Simulation summary

Formula	Space group	Functional	Result
Al<sub>4</sub>Pt<sub>2</sub>RhRu	P4mm	PBEsol+DMFT	computed band gap 0.00 eV
HfNiIrIn	F-43m	r2SCAN	wavelength (dip in reflectance) 540 nm; reflectance (dip in reflectance) 36 %
BiAgOTe	P4/nmm	r2SCAN	shear modulus 28.7 GPa; Young's modulus 75.9 GPa; Poisson ratio 0.32; density 9.00 g/cm³; hydrostatic bulk modulus 70.9 GPa; universal anisotropy index 0.46
Pd<sub>5</sub>ZrCa<sub>4</sub>	P4/mmm	r2SCAN	states at the Fermi level 0.41 per eV per atom